According to MEAM (force field), Ni₂Co₃Fe (C2/m) has a unit-cell volume of 134.1 Å³ and a number of formula units Z of 2.

According to SevenNet-0 (machine-learned potential), LuIn3 (Pm-3m) has a volume of the unit cell of 98.46 Å³, a number of atoms in the cell of 4 and a volume per atom of 24.61 Å³.

According to PBEsol, HgNa₂K₂As₂ (R3̄m) has a volume of the conventional unit cell (hexagonal axes) of 691.2 Å³ and a number of atoms in the cell of 21.

According to r2SCAN+U, NbCrCaSrO₆ (Pc) has a conventional cell volume of 238.0 Å³, a number of atoms in the cell of 20 and a volume per atom of 11.90 Å³.

According to r2SCAN, AgGa3As2Te2 (P-4m2) has a unit cell volume (8 atoms) of 212.3 Å³.

According to BEEF-vdW, Ir₆Hf₃MnMg₂ (Immm) has a cell volume V of 391.7 Å³, a number of atoms in the cell of 24 and a volume per atom of 16.32 Å³.

According to PBEsol, delta-TiCu (P4/mmm) has a conventional cell volume (2 atoms) of 27.36 Å³.

At the r2SCAN+U level, alpha-AlNaO₂ shows a volume of the conventional unit cell (hexagonal axes, 12 atoms) of 112.7 Å³.

At the r2SCAN+rVV10 level, Ag₃PO₄ (Pmn2₁) shows a unit cell volume (16 atoms) of 215.4 Å³.

According to PBEsol, CsZnInCl6 (P312) has a conventional cell volume (9 atoms) of 279.8 Å³ and a volume per atom of 31.09 Å³.

At the r2SCAN level, Mn₂Cu₂TeO₆ (C2/m) (remark: not the ground state) shows a conventional cell volume (Z = 2) of 305.6 Å³.

At the r2SCAN+U level, Ba4Cu3O6(SO4) (I-43m) shows a volume of the unit cell (Z = 2) of 533.5 Å³.